Computed values

Within DFT-r2SCAN, antiperovskite AlTi3C is found to have a strongest Raman line efficiency of 0 ×10⁻⁹ per cm per sr and a total Raman efficiency of 0 ×10⁻⁹ per cm per sr.

L12 TiCo3 (Pm-3m) was studied in DFT-r2SCAN, where its strongest Raman line efficiency equals 0 ×10⁻⁹ per cm per sr and its total Raman efficiency equals 0 ×10⁻⁹ per cm per sr.